r2SCAN predicts that Heusler Ni2VGa has a N(EF) of 0.71 per eV per atom.
r2SCAN gives Y2Cu2Sn3 (space group No. 63) a N(EF) of 0.28 per eV per atom.